First-principles data

compound & symmetry & functional & result \\
\hline
palladium gold bismuth antimonide Pd$_{3}$AuBi$_{2}$Sb$_{6}$ & R$\bar{3}$, rhombohedral & DFT-r2SCAN & states at the Fermi level 0.33 per eV per atom \\
calcium magnesium nickel arsenide Ca$_{3}$Mg$_{2}$Ni$_{2}$As$_{4}$ & P$\bar{3}$m1, trigonal & DFT-r2SCAN & magnon bandwidth 210 meV \\